formula & symmetry & functional & result \\
\hline
Cl2Cs2I4Ta & C2/m, monoclinic & r²SCAN+rVV10 & Ta NQCC (absolute value) 431 MHz; highest nuclear quadrupole resonance frequency of tantalum 92.1 MHz; principal component of the electric field gradient at the iodine site 33.5 ×10²¹ V/m²; electric field gradient asymmetry η at the iodine nucleus 0.27; I NQCC (absolute value) 557 MHz; highest nuclear quadrupole resonance frequency of iodine 165 MHz \\
Li4O5Te & P-1, triclinic & r2SCAN & electron mass 24° off the [11−1] direction 0.61 m_e; electron mass 5° off the [111] direction 0.73 m_e; electron mass 16° off the [1−10] direction 0.86 m_e \\
Pd3Sn(111)/tantalum diantimonide (10-1) stack & - & r²SCAN+rVV10 & work of separation W_sep 1.69 J/m2; shortest distance across the interface 2.53 angstrom; contact potential difference -0.05 eV \\
IrAu5Zn6 & C2/m & r2SCAN & optical dielectric constant (real part, 633 nm) -14; imaginary dielectric function ε2(633 nm) 12 \\